Simulation summary

fluorite CaF2 / GGA-PBEsol / unit cell volume 159.7 Å³ / number of atoms in the cell 12
Li4SbFe3O8 [C2/m, No. 12] / PBE+U / volume of the conventional unit cell (Z = 2) 320.6 Å³
lambda-MnO2 / DFT-LDA / unit cell volume (48 atoms) 499.4 Å³ / volume per atom 10.40 Å³
Nb2CSTe [P3m1, No. 156] / optB88-vdW / unit cell volume (5 atoms) 90.54 Å³ / volume per atom 18.11 Å³
ZrSi3C2Ge2 [P-4m2, No. 115] / r²SCAN / conventional cell volume (8 atoms) 122.0 Å³ / volume per atom 15.25 Å³
CrVF6 [R-3, No. 148] / PET-OMat-S (machine-learned potential) / cell volume (hexagonal axes) 318.6 Å³ / number of atoms in the cell 24
KSbS2 [C2/c, No. 15] / HSEsol / volume of the conventional unit cell (16 atoms) 457.6 Å³
P2O5 [P21/m] / r2SCAN+rVV10 / unit cell volume (14 atoms) 162.0 Å³